DFT results

| Compound | Symmetry | Method | Average nearest-neighbor distance around Se (CN = 3) [angstrom] | Average nearest-neighbor distance around S (CN = 3) [angstrom] |
|---|---|---|---|---|
| monoclinic Ir3SeSTe4 | Cm | r2SCAN | 2.546 | 2.451 |
| Hf2ZrSnSe6S2 | C2 | r2SCAN+rVV10 | 2.690 | 2.570 |